DFT results

We ran HSE06+SOC on electron carriers in C8H8Cl2N4Zn (space group Ccce) and found that its S (300 K, doping 1e+18 cm⁻³) is -643 μV K⁻¹, its S (300 K, doping 1e+19 cm⁻³) is -445 μV K⁻¹, its S (300 K, doping 1e+20 cm⁻³) is -252 μV K⁻¹ and its S (300 K, doping 1e+21 cm⁻³) is -90 μV K⁻¹.

When holes in the valence band of TbO(OH) (space group P21/m) is calculated with r²SCAN+SOC, the S (300 K, doping 1e+18 cm⁻³) is 597 μV K⁻¹, the S (300 K, doping 1e+19 cm⁻³) is 400 μV K⁻¹, the S (300 K, doping 1e+20 cm⁻³) is 210 μV K⁻¹ and the S (300 K, doping 1e+21 cm⁻³) is 62 μV K⁻¹.

When electrons in ZnHfN2 (space group P3m1) is calculated with HSE06+SOC, the S (300 K, doping 1e+18 cm⁻³) is -702 μV K⁻¹, the S (300 K, doping 1e+19 cm⁻³) is -504 μV K⁻¹, the S (300 K, doping 1e+20 cm⁻³) is -310 μV K⁻¹ and the S (300 K, doping 1e+21 cm⁻³) is -132 μV K⁻¹.

When holes in Rb2ZrF6 (space group P-3m1) is calculated with r²SCAN+SOC (remark: The holes are so heavy that they may hop rather than move in bands, which the calculation assumes), the S (300 K, doping 1e+18 cm⁻³) is 858 μV K⁻¹, the S (300 K, doping 1e+19 cm⁻³) is 660 μV K⁻¹, the S (300 K, doping 1e+20 cm⁻³) is 461 μV K⁻¹ and the S (300 K, doping 1e+21 cm⁻³) is 263 μV K⁻¹.

We ran HSE06+SOC on holes in the valence band of Cs3As2Cl9 (space group P-3m1) and found that its S (300 K, doping 1e+18 cm⁻³) is 517 μV K⁻¹, its S (300 K, doping 1e+19 cm⁻³) is 320 μV K⁻¹, its S (300 K, doping 1e+20 cm⁻³) is 138 μV K⁻¹ and its S (300 K, doping 1e+21 cm⁻³) is 30 μV K⁻¹.

We ran r²SCAN+SOC on electron carriers in In2O3 (space group Pbca) and found that its S (300 K, doping 1e+18 cm⁻³) is -278 μV K⁻¹, its S (300 K, doping 1e+19 cm⁻³) is -110 μV K⁻¹ and its S (300 K, doping 1e+20 cm⁻³) is -29 μV K⁻¹.

When holes in Ba2Cd2As3 (space group C2/m) is calculated with HSE06+SOC, the S (300 K, doping 1e+18 cm⁻³) is 482 μV K⁻¹, the S (300 K, doping 1e+19 cm⁻³) is 284 μV K⁻¹, the S (300 K, doping 1e+20 cm⁻³) is 96 μV K⁻¹ and the S (300 K, doping 1e+21 cm⁻³) is -3 μV K⁻¹.

When electron carriers in hexagonal Y2O2S (space group P-3m1) is calculated with HSE06+SOC, the S (300 K, doping 1e+18 cm⁻³) is -500 μV K⁻¹, the S (300 K, doping 1e+19 cm⁻³) is -304 μV K⁻¹, the S (300 K, doping 1e+20 cm⁻³) is -129 μV K⁻¹ and the S (300 K, doping 1e+21 cm⁻³) is -41 μV K⁻¹.